DFT results

## C2H6Cd [P21/c]
HSE06+D3(BJ) results
unit cell volume: 189.6 Å³
number of formula units Z: 2
volume per atom: 10.54 Å³

## CdPb3S4 [#221]
rev-vdW-DF2 results
unit cell volume: 200.5 Å³
number of atoms in the cell: 8

## ordered NiSe0.5S0.5 [#187]
MACE-MPA-0 (machine-learned potential) results
unit cell volume: 57.99 Å³
number of atoms in the cell: 4

## MoGeC2 [#160]
r2SCAN meta-GGA results
unit cell volume (hexagonal axes): 149.9 Å³
number of formula units Z: 3

## Tb2TeS [P63/mmc]
r2SCAN meta-GGA results
unit cell volume (8 atoms): 200.0 Å³

## Fe2RhB2 [#65]
r2SCAN meta-GGA results
unit cell volume (10 atoms): 95.50 Å³
volume per atom: 9.550 Å³

## Fe2ZrO3F4 [#53]
DFT (PBE) results
unit cell volume: 385.6 Å³
number of atoms in the cell: 20

## InGaSe2Te [#160]
PBE+D3(BJ) results
unit cell volume (hexagonal axes, Z = 3): 372.0 Å³